First-principles data

Q: What does MVS give for ordered Mg0.5Cd0.5Te (P-4m2, no. 115)?
A: The theoretical band gap Eg is 2.95 eV.

Q: What does HSE06+D3(BJ) give for zirconium platinum sulfide (ZrPtS4) (C2/m, no. 12)?
A: The theoretical band gap Eg is 0.77 eV.

Task: estimate the HSE result for La2GeO4(CO3) (P-1, no. 2).
Answer: theoretical band gap Eg 6.18 eV

Task: estimate the HSE result for rubidium manganese oxide (RbMn3O6) (C2/m, no. 12).
Answer: theoretical band gap Eg 2.58 eV

Q: What does HSE give for a (100) surface slab of CuGa2AsTe2 (about 10 Å thick (on the ordered crystal's own axes), with Bi for the outermost As) (remark: doubtful)?
A: The theoretical band gap Eg is 0.36 eV.

Task: estimate the r²SCAN+rVV10 result for CuGa2PS2 (I-4m2, no. 119).
Answer: theoretical band gap Eg 0.78 eV

Q: What does LDA give for sodium palladium hydride (NaPd3H2) (Cmmm, no. 65)?
A: The theoretical band gap Eg is 0.00 eV.

Task: estimate the GW (G₀W₀@r²SCAN) result for L-Mg2NF.
Answer: theoretical band gap Eg 4.64 eV

Task: estimate the TPSS result for hafnium iron nitride (Hf2FeN) (R-3m, no. 166).
Answer: theoretical band gap Eg 0.00 eV

Q: What does HSE give for ordered GeTe0.5S1.5 (C2, no. 5) (-0.5% uniaxial strain along [010])?
A: The theoretical band gap Eg is 2.61 eV.

Task: estimate the LDA result for iridium palladium silicide (IrPd5Si3) (I-4m2, no. 119).
Answer: theoretical band gap Eg 0.00 eV

Task: estimate the HSE result for Al4NSb3 (I-42m, no. 121) (+3% uniaxial strain along [110]).
Answer: theoretical band gap Eg 0.41 eV